Simulation summary

formula & functional & superconducting gap [meV] & gap spread [%] & London penetration depth [nm] & coherence length [nm] & Sommerfeld coefficient with phonon enhancement [mJ/(K² mol of formula units)] & states of both spins at Fermi level [per eV per atom] & lab value \\
\hline
B2 MgLa & r2SCAN & 0.26 & 38 & 70 & 180 & 8.7 & 1.14 & Sommerfeld coefficient = 6.8 mJ/(mol K²) (specific heat) \\